First-principles data

monoclinic MnZnSb (P2_1/m, monoclinic) by r2SCAN => volume of the conventional unit cell (6 atoms) 113.9 Å³, volume per atom 18.99 Å³